Computed values

- As4MgSn2Zn (I-4), Li atom occupying a Zn lattice site (Li_Zn): a hydrogen-like model (on r2SCAN+rVV10's band mass) (remark: a hydrogen-like estimate) energy of the defect's acceptor level (E_VBM = 0) 0.02 eV, depth of the deepest CTL from the closest band edge 0.02 eV
- PbS2 (I4/mcm), interstitial Fe atom (Fe_i): r2SCAN, against HSE06's band edges energy of the defect's acceptor level (E_VBM = 0) 0.16 eV, depth of the deepest CTL from the closest band edge 0.16 eV
- O2Zr (Pca21), Mg atom occupying a Zr lattice site (Mg_Zr): r2SCAN, against HSE06's band edges energy of the defect's acceptor level (E_VBM = 0) 1.29 eV, depth of the deepest CTL from the closest band edge 1.29 eV, defect emission peak energy 0.45 eV, classical capture barrier height in the configuration coordinate diagram 0.01 eV